Simulation summary

When Cu3VTe2S2 [#35] is calculated with DFT (r2SCAN), the electron density of states mass is 2.2 m_e, the effective density of conduction states at 300 K is 8.1e+19 per cm³, the distance to the next conduction band is 0.09 eV, the hole mass is 0.53 m_e, the hole density of states mass is 0.55 m_e and the effective density of valence states at 300 K is 1e+19 per cm³.